Computed values

We ran r2SCAN with HSE06 band edges on interstitial H in wolframite InTaO4 (P2/c) (in the growth that favours it most) and found that its defect formation energy E^f for a mid-gap Fermi level is 0.31 eV. We ran r2SCAN with HSE06 band edges on interstitial Zn in Ag2Zn3F8 (C2/m, monoclinic) (at the allowed chemical potentials that minimize its formation energy) (remark: further charges may be stable) and found that its defect formation energy E^f for a mid-gap Fermi level is 2.01 eV. We ran r2SCAN with HSE06 band edges on Cl replacing O in LiC2O2 (C2/m, monoclinic) (4h site at (0, 0.26, 0.5), under the most favorable growth conditions for the defect) (remark: further charges may be stable) and found that its defect formation energy E^f for a mid-gap Fermi level is 1.73 eV. We ran r2SCAN with HSE06 band edges on interstitial Bi in YBiO3 (Pnma) (in the growth that favours it most) (remark: further charges may be stable) and found that its defect formation energy E^f for a mid-gap Fermi level is 5.80 eV.